At the HSE06 level, trigonal HfSeS (P3m1) shows a HSE06 minimum same-k energy spacing from the lowest conduction band to the next near the conduction band minimum (up to 5 eV) of 2.71 eV and a limited conduction-band DOS effective mass from HSE06 of 1.98 mₑ.